LiCo2CrO4 (C2/m), element: Cr
functional: PBEsol+U+V
mean U by linear response: 6.32 eV
mean V to the ligands by linear response: 0.97 eV
d share of the valence-band top by PBEsol+U+V: 17 %

zircon-type CrYO4, element: Cr
functional: PBEsol+U+V
mean U by linear response: 6.87 eV
mean V to the ligands by linear response: 1.46 eV
d share of the valence-band top by PBEsol+U+V: 32 %

Ca4FeO5 (C2/m), element: Fe
functional: PBEsol+U+V
mean U by linear response: 6.58 eV
mean V to the ligands by linear response: 0.71 eV
d share of the valence-band top by PBEsol+U+V: 18 %

InCrF4 (P4/mmm), element: Cr
functional: PBEsol+U+V
mean U by linear response: 6.22 eV
mean V to the ligands by linear response: 1.43 eV
d share of the valence-band top by PBEsol+U+V: 4 %

Mn2O(SO4) (I41/amd), element: Mn
functional: PBEsol+U+V
mean U by linear response: 6.27 eV
mean V to the ligands by linear response: 0.87 eV
d share of the valence-band top by PBEsol+U+V: 29 %